DFT results

When SrMg4In8 (space group I4/mmm, No. 139) is calculated with DFT (r2SCAN), the formation energy from the elements is -0.21 eV per atom.